We ran DFT (r2SCAN) on PtTi$_2$V in P4$_2$/mmc, #131 and found that its log moment slope with log volume is 17.1 and its hydrostatic bulk modulus is 162 GPa.
When Co$_2$CuNi in R-3m, #166 is calculated with DFT (r2SCAN), the reflectance (450 nm) is 60 %, the reflectance (550 nm) is 63 %, the reflectance (633 nm) is 66 % and the reflectance (650 nm) is 66 %.
We ran DFT (r2SCAN) on AlGa$_2$InO$_6$ in P-1, #2 and found that its formation energy is -2.31 eV per atom.
We ran MS-PBEl on CuF$_6$Gd in R-3m, #166 (on the lattice of LaCuF6) and found that its magnetic moment is 1.12 μB per atom.